Calculated properties

We ran vdW-DF3-opt2 on DySiO (space group R-3m) and found that its unit-cell volume (hexagonal axes) is 306.5 Å³, its number of atoms in the cell is 18 and its volume per atom is 17.03 Å³.
When HfK$_{2}$S$_{3}$ (space group Cmcm, no. 63) is calculated with r2SCAN+rVV10, the unit-cell volume (24 atoms) is 671.8 Å³ and the volume per atom is 27.99 Å³.
When Al$_{2}$O$_{15}$Re$_{2}$V$_{2}$ (space group R$\bar{3}$m, no. 166) is calculated with DFT (r2SCAN), the unit-cell volume (hexagonal axes) is 1012 Å³, the number of atoms in the cell is 63 and the volume per atom is 16.07 Å³.
We ran MACE-MPA-0 (machine-learned potential) on Au4PbSiSb4 (space group Amm2) and found that its unit-cell volume (20 atoms) is 530.6 Å³.
We ran DFT-LDA on AgBaGa$_{2}$Zn (space group I$\bar{4}$m2, no. 119) and found that its unit-cell volume (Z = 2) is 211.8 Å³ and its volume per atom is 21.18 Å³.
When KOs2O6 (space group Fd-3m) is calculated with revPBE+D3, the unit-cell volume (72 atoms) is 1048 Å³.
We ran OFR2 on omeiite (As$_{2}$Os) (space group Pnnm, no. 58) and found that its unit-cell volume (Z = 2) is 101.4 Å³ and its volume per atom is 16.90 Å³.
We ran DFT (r2SCAN) on CdNiPdSc (space group P$\bar{4}$3m, no. 215) and found that its unit-cell volume (16 atoms) is 262.0 Å³.
We ran DFT (r2SCAN) on GaIn$_{5}$Mg$_{6}$ (space group C2/m, no. 12) and found that its unit-cell volume (24 atoms) is 542.9 Å³ and its volume per atom is 22.62 Å³.
We ran DFT (PBE) on Li6Pb5Al (space group P3m1) and found that its unit-cell volume (12 atoms) is 269.6 Å³.
We ran DFT (PBEsol) on Cd$_{2}$Mg$_{2}$S$_{3}$Se (space group P4/mmm, no. 123) and found that its unit-cell volume is 155.3 Å³, its number of formula units Z is 1 and its volume per atom is 19.42 Å³.
We ran hybrid DFT (HSE06) on BaF$_{2}$O$_{3}$W (space group Pmmn, no. 59) and found that its unit-cell volume (14 atoms) is 206.5 Å³.
When Cl$_{5}$Rb$_{2}$STa (space group I4mm, no. 107) is calculated with PET-OMAD-S (machine-learned potential), the unit-cell volume is 499.8 Å³ and the number of atoms in the cell is 18.
We ran r2SCAN+rVV10 on Cu$_{2}$S$_{2}$SnTe (space group Cmc2$_{1}$, no. 36) and found that its unit-cell volume is 533.3 Å³, its number of formula units Z is 4 and its volume per atom is 22.22 Å³.
We ran r2SCAN+rVV10 on H$_{4}$Li$_{2}$Mg (space group I4/mmm, no. 139) and found that its unit-cell volume is 131.6 Å³ and its number of atoms in the cell is 14.
We ran DFT (PBE) on B11 AgTi and found that its unit-cell volume is 68.97 Å³ and its number of formula units Z is 2.